DFT results

Calculations on TaCo3S4 (P-43m) with r2SCAN (remark: not the ground state; doubtful: the cells may be in different spin or electronic states, so their differences needn't come from the stated change) yield a unit cell volume of 154.5 Å³ and a number of formula units Z of 1. With HSE06, we obtain for Al3O3(PO4) (R3m) a unit cell volume (hexagonal axes, Z = 3) of 334.3 Å³. Calculations on La2Ag3ZnAl4 (P-4m2) with r2SCAN yield a unit cell volume (10 atoms) of 210.6 Å³. Calculations on WCdPb$_{2}$O$_{6}$ (Imm2) with SevenNet-0 (machine-learned potential) yield a unit cell volume of 312.2 Å³ and a number of formula units Z of 2.